{"formula": "NbGaN2", "sg": "P3m1", "xc": "DFT-LDA", "theoretical band gap [eV]": 0.00}
{"formula": "ScIn2", "sg": "Pnma", "xc": "DFT (r2SCAN)", "free-carrier plasma energy without interband screening [eV]": 3.57, "minimum unscreened plasma energy over polarizations [eV]": 2.98, "lowest volume plasmon energy Ep [eV]": 12.37, "localised surface plasmon Q factor (−ε1/ε2) for 633 nm light": 0.05, "solar absorptivity of the opaque material [%]": 38, "T_lum (film thickness 10 nm) [%]": 22}